Computed values

tetragonal Ba2Zn4AlGe3 in P-4m2 | r²SCAN | energy above the hull (EAH) 31 meV per atom | E_coh per atom 2.93 eV per atom | DOS at EF 0.24 per eV per atom | Sommerfeld parameter γ from the bare DOS at EF 5.6 mJ/(mol K²) | crystallographic density Dx 6.00 g cm⁻³
hexagonal Ti6FeGe2 in P-62m | r²SCAN | energy above the hull (EAH) 47 meV per atom | E_coh per atom 4.95 eV per atom | DOS at EF 0.77 per eV per atom | Sommerfeld parameter γ from the bare DOS at EF 16.29 mJ/(mol K²) | crystallographic density Dx 5.77 g cm⁻³
triclinic Ba10CaY4Cu15O35 in P-1 | r²SCAN | energy above the hull (EAH) 15 meV per atom | E_coh per atom 5.04 eV per atom | DOS at EF 0.22 per eV per atom | Sommerfeld parameter γ from the bare DOS at EF 33.1 mJ/(mol K²) | crystallographic density Dx 6.35 g cm⁻³ [lab value: Y0.8Ca0.2Ba2Cu3O7 (alloy, Pmmm): Sommerfeld coefficient 25 mJ/(mol K²) (normal state, overdoped, heat capacity)]
monoclinic Mg5Pd2Ga5 in C2/m | r²SCAN | energy above the hull (EAH) 25 meV per atom | E_coh per atom 2.94 eV per atom | DOS at EF 0.27 per eV per atom | Sommerfeld parameter γ from the bare DOS at EF 7.6 mJ/(mol K²) | crystallographic density Dx 5.24 g cm⁻³
trigonal CsNb6S8 in P-3 | r²SCAN | energy above the hull (EAH) 0.0 meV per atom | E_coh per atom 5.55 eV per atom | DOS at EF 0.14 per eV per atom | Sommerfeld parameter γ from the bare DOS at EF 4.8 mJ/(mol K²) | crystallographic density Dx 5.55 g cm⁻³
hexagonal Ta7Ir6B8 in P6/m | r²SCAN | energy above the hull (EAH) 68 meV per atom | E_coh per atom 7.75 eV per atom | DOS at EF 0.34 per eV per atom | Sommerfeld parameter γ from the bare DOS at EF 16.6 mJ/(mol K²) | crystallographic density Dx 16.67 g cm⁻³ | heat of formation with spin-orbit effects included -0.703 eV per atom
BaCo2SbF8 in P-1 | r2SCAN+U | energy above the hull (EAH) 307 meV per atom | DOS at EF 0.69 per eV per atom | Sommerfeld parameter γ from the bare DOS at EF 19.4 mJ/(mol K²) | crystallographic density Dx 4.73 g cm⁻³ | heat of formation with spin-orbit effects included -2.503 eV per atom
CaF2-type CoSi2 | r²SCAN | energy above the hull (EAH) 0.0 meV per atom | E_coh per atom 5.09 eV per atom | DOS at EF 0.32 per eV per atom | Sommerfeld parameter γ from the bare DOS at EF 2.25 mJ/(mol K²) | crystallographic density Dx 5.09 g cm⁻³ [lab value: cohesive energy 341.1 kcal/mol (latent heat of sublimation), Sommerfeld coefficient 3.69 mJ/(mol K²) (low-temperature specific heat), density 4.9 g/cm³ (cubic, 298 K)]
orthorhombic SrCa5Ga6 in Cmmm | r²SCAN | energy above the hull (EAH) 72 meV per atom | E_coh per atom 2.90 eV per atom | DOS at EF 0.42 per eV per atom | Sommerfeld parameter γ from the bare DOS at EF 11.8 mJ/(mol K²) | crystallographic density Dx 3.90 g cm⁻³
Mg2RhAl4Ge2 in I4/mmm | r²SCAN | energy above the hull (EAH) 24 meV per atom | E_coh per atom 3.86 eV per atom | DOS at EF 0.14 per eV per atom | Sommerfeld parameter γ from the bare DOS at EF 2.97 mJ/(mol K²) | crystallographic density Dx 4.20 g cm⁻³
orthorhombic Sr2Pd3Au4 in Fmmm | r²SCAN | energy above the hull (EAH) 15 meV per atom | E_coh per atom 3.89 eV per atom | DOS at EF 0.30 per eV per atom | Sommerfeld parameter γ from the bare DOS at EF 6.48 mJ/(mol K²) | crystallographic density Dx 11.68 g cm⁻³ | heat of formation with spin-orbit effects included -0.597 eV per atom
tetragonal Pt5Be4Zn in P4/mmm | r²SCAN | energy above the hull (EAH) 0.0 meV per atom | E_coh per atom 5.26 eV per atom | DOS at EF 0.15 per eV per atom | Sommerfeld parameter γ from the bare DOS at EF 3.5 mJ/(mol K²) | crystallographic density Dx 15 g cm⁻³ | heat of formation with spin-orbit effects included -0.732 eV per atom
tetragonal YNi4Zn8 in I4/mmm | r²SCAN | energy above the hull (EAH) 15 meV per atom | E_coh per atom 2.96 eV per atom | DOS at EF 0.50 per eV per atom | Sommerfeld parameter γ from the bare DOS at EF 15.5 mJ/(mol K²) | crystallographic density Dx 7.89 g cm⁻³
tetragonal Ti2Bi in I4/mmm | r²SCAN | energy above the hull (EAH) 0.0 meV per atom | E_coh per atom 4.13 eV per atom | DOS at EF 0.49 per eV per atom | Sommerfeld parameter γ from the bare DOS at EF 3.48 mJ/(mol K²) | crystallographic density Dx 7.83 g cm⁻³ | heat of formation with spin-orbit effects included -0.215 eV per atom
orthorhombic KTl2Sb in Cmcm | r2SCAN+rVV10 | energy above the hull (EAH) 20 meV per atom | E_coh per atom 2.37 eV per atom | DOS at EF 0.19 per eV per atom | Sommerfeld parameter γ from the bare DOS at EF 1.80 mJ/(mol K²) | crystallographic density Dx 7.01 g cm⁻³ | heat of formation with spin-orbit effects included -0.263 eV per atom
orthorhombic Sr2PtCuAl4 in Amm2 | r²SCAN | energy above the hull (EAH) 8 meV per atom | E_coh per atom 4.04 eV per atom | DOS at EF 0.46 per eV per atom | Sommerfeld parameter γ from the bare DOS at EF 8.56 mJ/(mol K²) | crystallographic density Dx 5.12 g cm⁻³ | heat of formation with spin-orbit effects included -0.596 eV per atom
cubic HfTiCoIr in F-43m | r²SCAN | energy above the hull (EAH) 30 meV per atom | E_coh per atom 6.43 eV per atom | DOS at EF 0.57 per eV per atom | Sommerfeld parameter γ from the bare DOS at EF 5.40 mJ/(mol K²) | crystallographic density Dx 12.71 g cm⁻³ | heat of formation with spin-orbit effects included -0.716 eV per atom
hexagonal Y3NiIr2In3 in P-62m | r²SCAN | energy above the hull (EAH) 0.0 meV per atom | E_coh per atom 5.02 eV per atom | DOS at EF 0.55 per eV per atom | Sommerfeld parameter γ from the bare DOS at EF 11.79 mJ/(mol K²) | crystallographic density Dx 9.42 g cm⁻³ | heat of formation with spin-orbit effects included -0.735 eV per atom
rhombohedral Nb3VSe8 in R-3m | r2SCAN+rVV10 | energy above the hull (EAH) 37 meV per atom | E_coh per atom 4.84 eV per atom | DOS at EF 0.31 per eV per atom | Sommerfeld parameter γ from the bare DOS at EF 8.9 mJ/(mol K²) | crystallographic density Dx 5.93 g cm⁻³
tetragonal Mn4Ge7 in P-4c2 | r²SCAN | energy above the hull (EAH) 163 meV per atom | E_coh per atom 3.59 eV per atom | DOS at EF 0.13 per eV per atom | Sommerfeld parameter γ from the bare DOS at EF 3.3 mJ/(mol K²) | crystallographic density Dx 7.40 g cm⁻³
tetragonal Ta3W4Cr in P4/mmm | r²SCAN | energy above the hull (EAH) 92 meV per atom | E_coh per atom 7.41 eV per atom | DOS at EF 0.46 per eV per atom | Sommerfeld parameter γ from the bare DOS at EF 8.72 mJ/(mol K²) | crystallographic density Dx 17.21 g cm⁻³ | heat of formation with spin-orbit effects included -0.004 eV per atom
orthorhombic BaAuGa2Sn in Imm2 | r²SCAN | energy above the hull (EAH) 11 meV per atom | E_coh per atom 3.46 eV per atom | DOS at EF 0.35 per eV per atom | Sommerfeld parameter γ from the bare DOS at EF 4.10 mJ/(mol K²) | crystallographic density Dx 8.03 g cm⁻³ | heat of formation with spin-orbit effects included -0.590 eV per atom
tetragonal Rh5IrPd2 in I4/mmm | r²SCAN | energy above the hull (EAH) 44 meV per atom | E_coh per atom 5.28 eV per atom | DOS at EF 1.28 per eV per atom | Sommerfeld parameter γ from the bare DOS at EF 24.16 mJ/(mol K²) | crystallographic density Dx 13.55 g cm⁻³ | heat of formation with spin-orbit effects included 0.027 eV per atom
Ca2CuAg3 in Fmmm | r²SCAN | energy above the hull (EAH) 62 meV per atom | E_coh per atom 2.97 eV per atom | DOS at EF 0.36 per eV per atom | Sommerfeld parameter γ from the bare DOS at EF 5.04 mJ/(mol K²) | crystallographic density Dx 5.77 g cm⁻³